{"compound": "orthorhombic SnAg5", "space_group": "Cmmm, orthorhombic", "method": "r²SCAN", "density of states within about 0.4 eV of the Fermi level [states/eV per atom]": 0.287}
{"compound": "hexagonal HfBaSi3O9", "space_group": "P-6c2, hexagonal", "system": "silicon-site aluminum, optimal growth conditions for forming the defect", "method": "r2SCAN with HSE06 band edges", "remark": "further charges may be stable", "formation energy with Fermi level in mid gap [eV]": 0.23}
{"compound": "Ba3Sr2CaS6", "space_group": "C2/m", "method": "r2SCAN+rVV10", "calculated least direct gap [eV]": 2.85}
{"compound": "3R-MoSeS", "space_group": "R3m", "system": "electrons", "method": "HSE06 + spin-orbit coupling", "Seebeck coefficient at 300 K (doping 1e+18 per cm³) [μV/K]": -615, "Seebeck coefficient at 300 K (doping 1e+19 per cm³) [μV/K]": -419, "Seebeck coefficient at 300 K (doping 1e+20 per cm³) [μV/K]": -236, "Seebeck coefficient at 300 K (doping 1e+21 per cm³) [μV/K]": -83}